Simulation summary

At the HSE06 + spin-orbit coupling level, free carriers (electrons) in Rb$_{2}$PbO$_{3}$ (Cmc2$_{1}$, No. 36) shows a Seebeck coefficient at 600 K (doping 1e+18 per cm³) of -491 μV/K, a Seebeck coefficient at 600 K (doping 1e+19 per cm³) of -296 μV/K and a Seebeck coefficient at 600 K (doping 1e+20 per cm³) of -124 μV/K. According to r2SCAN, Zr(HPO$_{4}$)$_{2}$ (I4$_{1}$cd, No. 110) has an energy of formation of -2.4 eV/atom. As measured, Zr(HPO4)2 (phase not stated) has a formation enthalpy of -3167.9 kJ/mol (298 K). At the HSE06 level, MgFe$_{2}$O$_{5}$ (Cmcm, No. 63) shows a sizes of the largest moments within atomic spheres (Fe) of 3.26 μB. According to HSE06, MgBeSn$_{2}$As$_{4}$ (110) (I$\bar{4}$, No. 82) (As termination above MgSn, from the bulk band edges) has a surface electron affinity of 3.9 eV. According to r2SCAN, Li7CuCo8C32O32 (P-43m) has a volume of 17 Å³/atom. According to HSE06, Na$_{4}$ZnPd$_{3}$O$_{8}$ (C2/m, No. 12) has a computed band gap with spin-orbit coupling of 1.61 eV. According to r²SCAN+rVV10 and r²SCAN, In$_{2}$Te$_{2}$S (Imm2, No. 44) (remark: signs depend on the cell's orientation) has a piezoelectric stress coefficient (e15) of -0.05 C/m², a piezoelectric stress coefficient (e24) of 0.40 C/m², a piezoelectric stress coefficient (e31) of 0.01 C/m², a piezoelectric stress coefficient (e32) of 0.15 C/m² and a piezoelectric stress coefficient (e33) of 0.12 C/m². According to r2SCAN, Zr$_{3}$IrCoNiAl$_{3}$ (P$\bar{6}$, No. 174) (+3.6% (0001) biaxial strain, out-of-plane dimension fixed) has a density of states within about 0.2 eV of the Fermi level of 0.505 states/eV per atom and a mean in-plane stress, positive in tension of 10.46 GPa. According to r2SCAN, Ti$_{6}$PtAu (Pm$\bar{3}$, No. 200) has a largest atomic moment of 0.28 μB, a magnetisation of 0.00 T, a size of the spin polarisation at Fermi level of 0.00 % and a lead of parallel spins over the best other order of -7 meV per magnetic atom. At the r²SCAN + spin-orbit coupling level, FrH$_{2}$ (C2/m, No. 12) shows a valence spin splitting of 0.00 meV, a valence spin splitting coefficient α of 0.00 eV Å, a conduction spin splitting of 0.00 meV and a conduction spin splitting coefficient α of 0.00 eV Å. At the r2SCAN level, FeCo4 (I4/m) shows a resistivity times mean free path along worst axis of 7.11 ×10⁻¹⁶ Ω m² and a spin polarisation of current of 62 %. At the r²SCAN+rVV10 level, C6H14Cl4N2Pd (P-1) shows an electron density of states mass of 9.2 m_e, an effective density of conduction states at 300 K of 7e+20 per cm³, a distance to the next conduction band of 0.16 eV, a hole mass of 15 m_e, a hole density of states mass of 11 m_e and an effective density of valence states at 300 K of 9.7e+20 per cm³. At the r²SCAN with HSE06 band edges level, a Mg-on-Al antisite in low cordierite Mg$_{2}$Al$_{4}$Si$_{5}$O$_{18}$ (Wyckoff 8k, (x, y, z) = (0.25, 0.25, 0.25), lowest defect E$_{f}$ over the allowed chemical potential range) (remark: further charges may be stable) shows a formation energy with Fermi level at valence band top (charge 0) of 1.68 eV and a formation energy with Fermi level at valence band top (charge -1) of 3.80 eV. According to r²SCAN+U, TiNb3O6 (R-3) (at 300 K) has a median free path (heat carriers) of 110 nm, a median speed (heat carriers) of 3.9 km/s and a median lifetime (heat carriers) of 25 ps. At the r²SCAN+rVV10 level, BaSrMgP$_{2}$ (Cmc2$_{1}$, No. 36) shows a nearest neighbours (Mg–P) of 2.60 Å, a nearest neighbours (Sr–P) of 2.98 Å and a nearest neighbours (Ba–P) of 3.12 Å. According to r2SCAN, ScZrAl$_{2}$ (Amm2, No. 38) has a quadrupole coupling size (Zr) of 23.7 MHz and a highest NQR line (Zr) of 6.33 MHz. At the r²SCAN+rVV10 level, Fr$_{2}$LiLuI$_{6}$ (Fm$\bar{3}$m, No. 225) shows a mean Bader charge (Fr) of 0.85 e, a mean Bader charge (Li) of 0.91 e, a mean Bader charge (Lu) of 1.93 e and a mean Bader charge (I) of -0.76 e. According to r2SCAN, Ca$_{2}$Cu$_{2}$Si (C2/c, No. 15) has a resistivity times mean free path along worst axis of 79.3 ×10⁻¹⁶ Ω m². At the HSE06 level, a pair made of a vacant P site and Se on the P site in InP (remark: the host may rearrange around Se_P–v_P(0); shallow levels aren't counted) shows a lowest stable charge of 0 e. According to r2SCAN, Pd$_{9}$Ag$_{2}$Sn (P4/mmm, No. 123) has a plasma frequency of 3.98 eV, a rms Fermi velocity of 3.24 ×10⁵ m/s, a resistivity times mean free path of 12.8 ×10⁻¹⁶ Ω m², a lowest plasma frequency of 3.65 eV, a highest plasma frequency of 4.13 eV and a resistivity times mean free path along best axis of 12.3 ×10⁻¹⁶ Ω m². According to CHGNet 0.3.0 (machine-learned potential), CrB-type ScSi has a lowest optical phonon at the zone centre (negative if imaginary) of 79.51 cm⁻¹. At the r²SCAN and r²SCAN+rVV10 level, Ba$_{2}$LaInS$_{5}$ (Cmc2$_{1}$, No. 36) (remark: signs depend on the cell's orientation) shows a Pockels coefficient (r23) of -1.83 pm/V, a Pockels coefficient (r51) of 1.72 pm/V, a Pockels coefficient (r13) of 1.48 pm/V, a Pockels coefficient (r33) of -0.94 pm/V and a Pockels coefficient (r42) of -0.47 pm/V. According to r²SCAN+rVV10 with HSE06 band edges, ZrS(001) on InSb(110) (remark: this method failed a lab check: a barrier's change between two metals on one substrate) has an electron barrier of 0.08 eV and a hole barrier of 0.01 eV. At the HSE06 level, Nb3CTe3 (P21/m) shows a computed band gap with spin-orbit coupling of 0.00 eV.